DFT results

With r2SCAN+rVV10, we obtain for triclinic C20H20N4O6S2 (space group No. 2) an occupation n_2p per N atom of 3.9, an occupied N 2p band centre relative to the VBM of -6.05 eV, an occupation n_3p per S atom of 1.5 and an occupied S 3p band centre relative to the VBM of -6.71 eV.
Calculations on orthorhombic Ac2 Cl1 F5 (space group No. 71) with DFT-r2SCAN yield an occupation n_6d per Ac atom of 0.9, an occupied Ac 6d band centre relative to the VBM of -2.59 eV, an occupation n_5f per Ac atom of 0.4, an occupied Ac 5f band centre relative to the VBM of -2.10 eV, an occupation n_3p per Cl atom of 5.5 and an occupied Cl 3p band centre relative to the VBM of -0.45 eV.
Calculations on rhombohedral Fe4 Ge1 Mn2 Si1 (space group No. 166) with DFT-r2SCAN yield an occupation n_4p per Ge atom of 3.4, a normalized first moment of the occupied Ge 4p projected density of states about EF of -4.58 eV, an occupation n_3p per Si atom of 3.3 and a normalized first moment of the occupied Si 3p projected density of states about EF of -4.58 eV.
Calculations on K5BiO5 (space group C2) with DFT-r2SCAN yield an occupation n_3p per K atom of 6.0, an occupied K 3p band centre relative to the VBM of -12.60 eV, an occupation n_6s per Bi atom of 1.0, an occupied Bi 6s band centre relative to the VBM of -7.98 eV, an occupation n_6p per Bi atom of 1.2 and an occupied Bi 6p band centre relative to the VBM of -2.90 eV.